Calculated properties

Q: What does r²SCAN give for Ba3Zn2Ge4 [C2/m]?
A: The plasma energy is 2.01 eV, the Fermi velocity v_F (rms) is 4.54 ×10⁵ m/s, the interconnect figure of merit ρλ is 59.6 ×10⁻¹⁶ Ω m², the smallest principal plasma frequency is 1.07 eV, the maximum plasma energy ħω_p is 2.59 eV and the product of resistivity and electron mean free path along the most favourable axis is 40.2 ×10⁻¹⁶ Ω m².

Task: estimate the r²SCAN+U result for Ca2Mn3O8 [C2/m] (at 300 kelvin).
Answer: κ_lat 17 W/m-K, lattice thermal conductivity κ_l in the absence of isotopic disorder 18 W/m-K, lattice thermal conductivity at a grain size of 100 nm 9.9 W/m-K, lattice thermal diffusivity 6.7 mm²/s, constant-volume heat capacity 2.61 MJ/(m³ K) and anharmonic phonon line width in % of frequency (heat-capacity-weighted average) 0.77